Formula & Symmetry & Functional & Result \\
\hline
SrCu(OH)4·H2O & P2/c & r²SCAN & elastic tensor component C44 10.3 GPa; elastic tensor component C55 18.9 GPa; elastic tensor component C66 24.1 GPa; elastic tensor component C15 -2.9 GPa; elastic tensor component C25 1.5 GPa; elastic tensor component C35 -2.3 GPa \\
C2H3BF4LiN & P21/c & r2SCAN+rVV10 & elastic tensor component C44 9.6 GPa; elastic tensor component C55 7.4 GPa; elastic tensor component C66 9.0 GPa; elastic tensor component C15 -0.4 GPa; elastic tensor component C25 -3.2 GPa; elastic tensor component C35 -0.2 GPa \\
Sc3O3N & #11 & r²SCAN & elastic tensor component C46 0.5 GPa \\
HfWSi & #62 & r²SCAN & elastic tensor component C44 145 GPa; elastic tensor component C55 119 GPa; elastic tensor component C66 166 GPa \\